- AgAuLaPd in Pmmm, in the unit cell of LaRhPdAu: r2SCAN meta-GGA N(E) within ~0.2 eV of E_F 0.645 states/eV per atom, mean magnitude of the group velocity on the Fermi surface 4.519 10⁵ m/s, free-carrier plasma energy averaged over all directions 5.149 eV, (ρλ)_avg over directions 11.60 10⁻¹⁶ Ω m²